We ran r2SCAN shifted to the HSE06 gap on rhombohedral lead niobate [R3m, no. 160] and found that its refractive index at long wavelengths is 2.28, its electronic permittivity is 5.21, its refractive index at 589 nm is 2.36, its birefringence at long wavelengths is 0.080, its birefringence at 589 nm is 0.088 and its Abbe number is 22. Experimentally, it has a refractive index of 2.485 (changbaiite, at 589 nm, in the basal plane).
We ran r2SCAN shifted to the HSE06 gap on La2YbSnO6 [R-3, no. 148] and found that its refractive index at long wavelengths is 2.31, its electronic permittivity is 5.35, its refractive index at 589 nm is 3.24, its birefringence at long wavelengths is 0.056, its birefringence at 589 nm is 0.377 and its onset of direct absorption at 1 per μm is 1.55 eV.
When Ag3SF [C2/m, no. 12] is calculated with r2SCAN shifted to the HSE06 gap, the refractive index at long wavelengths is 2.94, the electronic permittivity is 8.67, the refractive index at 589 nm is 3.01, the birefringence at long wavelengths is 0.651, the birefringence at 589 nm is 0.375 and the onset of direct absorption at 1 per μm is 0.67 eV.
When Mg3Ga2Se6 [R3, no. 146] is calculated with r2SCAN+rVV10 shifted to the HSE06 gap, the refractive index at long wavelengths is 2.30, the electronic permittivity is 5.30, the refractive index at 589 nm is 2.45, the birefringence at long wavelengths is 0.014, the birefringence at 589 nm is 0.022 and the onset of direct absorption at 1 per μm is 2.66 eV.